Calculated properties

Al₂GaN₄Sc (space group R3m) was studied in PBEsol, where its average volume per atom equals 9 Å³ per atom.